Compound & Space group & Method & Elastic constant C$_{44}$ [GPa] & Poisson's ratio (Voigt–Reuss–Hill average) & Longitudinal sound speed in the polycrystalline material [km/s] & Transverse wave speed c$_T$ in a polycrystalline solid [km/s] & Elastic Debye temperature θ$_D$ [K] \\
\hline
Ni$_5$Co$_2$Sn & I4/mmm & SevenNet-0 (machine-learned potential) & 70.20 & 0.371 & 5.236 & 2.371 & 348.0 \\
TlGa$_4$AlP$_6$ & P3m1 & PET-OMat-S (machine-learned potential) & 37.99 & 0.249 & 5.383 & 3.112 & 367.2 \\